SnCu2Y2 [P4/mbm, no. 127] by r²SCAN -> energy above the hull (EAH) 55 meV/atom, atomization energy per atom 4.35 eV per atom, Fermi-level density of states 0.54 per eV per atom, γ_bare 6.40 mJ/(mol K²), mass density 6.71 g/cm³, E_form (SOC) -0.493 eV per atom
Rh5Mo3 [Cmmm, no. 65] by r²SCAN -> energy above the hull (EAH) 71 meV/atom, atomization energy per atom 5.68 eV per atom, Fermi-level density of states 0.77 per eV per atom, γ_bare 14.48 mJ/(mol K²), mass density 11.66 g/cm³
AlAu4 [Cmmm, no. 65] by r²SCAN -> energy above the hull (EAH) 22 meV/atom, atomization energy per atom 3.65 eV per atom, Fermi-level density of states 0.27 per eV per atom, γ_bare 3.20 mJ/(mol K²), mass density 14.96 g/cm³, E_form (SOC) -0.191 eV per atom [expt.: AlAu4 (cubic): density 16.38 g/cm³ (X-ray density from lattice constant)]
InCu2BaS4 [I-42m, no. 121] by r²SCAN -> energy above the hull (EAH) 81 meV/atom, atomization energy per atom 3.94 eV per atom, Fermi-level density of states 0.35 per eV per atom, γ_bare 6.56 mJ/(mol K²), mass density 4.71 g/cm³